Simulation summary

crystal; space group; method; net magnetic moment [μB per formula unit]
Pd2Mg3Ba; P6/mmm; PBEsol; 0.00